DFT results

## Na3PuO4(OH)2 [No. 43]
r2SCAN results
magnetization: 0.078 T

## PuOBr [No. 129]
r2SCAN+U results
magnetization: 0.88 T